Calculated properties

formula  system  theory  lattice thermal conductivity κ_pure of isotopically pure material [W/mK]  constant-volume heat capacity [MJ/(m³ K)]  heat-capacity-weighted phonon–phonon linewidth in per cent of frequency  cubic force at classical thermal amplitudes (% of harmonic)
sodalite-type Mg4P6N12S  at a temperature of 600 K  r2SCAN  18  2.80  1.3  16